First-principles data

formula  symmetry  system  theory  result
Rh2CaSb2  C2/m  -  r²SCAN  heat of formation -0.73 eV atom⁻¹
PtTa11Si24 (21-1)  C2  -  r²SCAN  surface formation energy 1.89 J/m²
Pt4ZrS5Se5  Cm  sheet, 2 layers  rVV10  energy of cleavage 0.46 J/m²
FeTi4P6O24  P-1  -  r2SCAN+U  mean on-site force constant Φii of Fe 115 N/m; mean on-site force constant Φii of Ti 403 N/m; mean on-site force constant Φii of P 984 N/m; mean on-site force constant Φii of O 354 N/m
PuNa2SbS4  P2/m  -  r2SCAN shifted to the HSE06 gap  calculated energy difference ΔE (absorption onset minus band gap) 0.56 eV; direct absorption onset at α = 10 μm⁻¹ 3.43 eV; direct absorption coefficient at 589 nm 0.00 per μm; photovoltaic efficiency limit of a 0.5 μm film from direct optical transitions 10.8 %
Zr5YN4  C2/m  -  phonons alone in r2SCAN, at 300 K  r2SCAN electron mean free path at 300 K, including any spin-orbit correction 4.3 nm; ρph(300 K) from r2SCAN with any SOC correction 52.01 μΩ cm
lithium phosphate monobasic (LiH2PO4)  Pna21  electrons  HSE06 + SOC  maximum power factor divided by relaxation time at 300 K 3.1 ×10¹⁰ W/(m K² s); maximum power factor divided by relaxation time at 600 K 8.7 ×10¹⁰ W/(m K² s); maximum power factor divided by relaxation time at 900 K 16 ×10¹⁰ W/(m K² s)
Zr3Au on Si(111)  -  -  r²SCAN  interfacial energy -1.33 J/m²
ZrCrTe4  P2/m  -  r2SCAN + SOC  spin magnetisation 0.18 T
SnBa2SbTe5  Cmc21  -  r2SCAN+rVV10  Ba 5p orbital occupancy per atom 6.0; centroid of the occupied Ba 5p PDOS (EF = 0) -14.14 eV; Sn 5s orbital occupancy per atom 1.6; centroid of the occupied Sn 5s PDOS (EF = 0) -7.80 eV; Sn 5p orbital occupancy per atom 2.2; Sb 5s orbital occupancy per atom 1.9
Co7Al  Fm-3m  -  r²SCAN  elastic shear modulus 68 GPa
PbTl2Rb2Br6  C2/m  -  r2SCAN+rVV10  valence-band separation Ev1 − Ev2 0.28 eV